DFT-r2SCAN run on CrPS in Pmn21 finished: magnetization M = 1.00 μB per atom